Calculations on rutile magnesium fluoride [P4<sub>2</sub>/mnm, no. 136] with the RPA on formation and cohesion (on r2SCAN's orbitals) yield a RPA-calculated E<sub>form</sub> of -3.82 eV atom⁻¹ and a cohesive energy in the random-phase approximation of 4.76 eV atom⁻¹. Experimentally, it has a formation enthalpy of -268.4 kcal/mol, or -3.88 eV/atom (single crystal, 298.15 K, reaction calorimetry) and a cohesive energy of 363.7 kcal/mol (298 K).
Calculations on Nb<sub>3</sub>GaC [Cmcm, no. 63] with the RPA on formation and cohesion (on r2SCAN's orbitals) yield a RPA-calculated E<sub>form</sub> of -0.59 eV atom⁻¹ and a cohesive energy in the random-phase approximation of 6.73 eV atom⁻¹.
With the RPA on formation and cohesion (on r2SCAN's orbitals), we obtain for CdAs2 [I4122] a RPA-calculated E<sub>form</sub> of -0.115 eV atom⁻¹. In the lab, it shows a formation enthalpy of -17.6 kJ/mol (298.15 K).
Calculations on La<sub>5</sub>Rh<sub>3</sub>Se<sub>2</sub> [Cmmm, no. 65] with the RPA on formation and cohesion (on r2SCAN's orbitals) yield a RPA-calculated E<sub>form</sub> of -1.12 eV atom⁻¹.